{"compound": "NiRhZnIn", "space_group": "Pmmm", "method": "r²SCAN", "E_form [eV/atom]": -0.32}